First-principles data

We ran GGA-PBEsol on BiFeB2O6 in R-3 (remark: not the ground state) and found that its cell volume V (hexagonal axes, Z = 3) is 323.2 Å³.
When In2IBr in C2/m is calculated with r²SCAN+D3(BJ) (remark: doubtful: it relaxed to a cell whose proportions differ from the given one's by over 8%), the cell volume V is 632.2 Å³, the number of formula units Z is 4 and the volume per atom is 39.51 Å³.
When TaCu3 in Pm-3m is calculated with LAK, the cell volume (4 atoms) is 56.75 Å³.
We ran r²SCAN on Th2Ni2InBi in I-42d and found that its unit cell volume (24 atoms) is 578.9 Å³.
When TaNbAsN in Pmm2 is calculated with r²SCAN, the conventional cell volume (Z = 2) is 113.1 Å³.
When As3Se2 in R-3m is calculated with r²SCAN+rVV10, the volume of the unit cell (hexagonal axes) is 336.8 Å³, the number of formula units Z is 3 and the volume per atom is 22.45 Å³.
We ran GGA-PBEsol on Ti5NbZn6 in Immm and found that its unit cell volume is 358.4 Å³ and its number of formula units Z is 2.
We ran GGA-PBEsol on W4CoNi in R-3m and found that its unit cell volume (hexagonal axes, 18 atoms) is 278.5 Å³.
We ran PET-OMat-S (machine-learned potential) on Sc3AuGa2 in P4/mmm and found that its cell volume V (Z = 1) is 115.6 Å³.
We ran MEAM (force field) on Ni6MnFe5 in Cm and found that its unit cell volume (Z = 2) is 276.5 Å³.
We ran GGA-PBEsol on MgRhCuZn in Pmmm and found that its volume of the conventional unit cell is 54.16 Å³ and its number of atoms in the cell is 4.
We ran r²SCAN on FeCo6Pt3 in C2/m and found that its conventional cell volume is 249.2 Å³, its number of formula units Z is 2 and its volume per atom is 12.46 Å³.
We ran PET-OMat-S (machine-learned potential) on half-Heusler LuNiSb in F-43m and found that its volume of the unit cell (Z = 4) is 244.8 Å³.
When TiIr2Al5 in I4/mmm is calculated with HSE06, the conventional cell volume (16 atoms) is 237.7 Å³.
When BaHN in Pnma is calculated with r²SCAN+D3(BJ), the unit cell volume is 206.4 Å³ and the number of formula units Z is 4.
We ran optB88-vdW on CdCN2 in R-3m and found that its volume of the unit cell (hexagonal axes) is 163.1 Å³, its number of atoms in the cell is 12 and its volume per atom is 13.59 Å³.
When BaAg2Zn in R-3m is calculated with HSE06, the unit cell volume (hexagonal axes, 12 atoms) is 328.0 Å³ and the volume per atom is 27.33 Å³.
We ran r²SCAN+rVV10 on PtAl6 in P4/mmm and found that its unit-cell volume (7 atoms) is 116.2 Å³ and its volume per atom is 16.60 Å³.
We ran r²SCAN on CuInBi in P63mc and found that its unit cell volume (6 atoms) is 143.0 Å³.
When TlZnRhF6 in Imma is calculated with r²SCAN, the unit cell volume (Z = 4) is 556.9 Å³.
When KAgV2O6 in C2/c is calculated with r²SCAN+rVV10, the unit cell volume (40 atoms) is 586.0 Å³.
We ran r²SCAN on hexagonal YGaO3 in P63cm and found that its unit cell volume is 368.7 Å³ and its number of formula units Z is 6.
We ran MACE-MPA-0 (machine-learned potential) on BaNi3Cu2 in P6/mmm and found that its cell volume is 96.24 Å³, its number of formula units Z is 1 and its volume per atom is 16.04 Å³.
When Cs2VF4 in I4/mmm is calculated with GGA-PBEsol, the unit cell volume is 260.5 Å³ and the number of formula units Z is 2.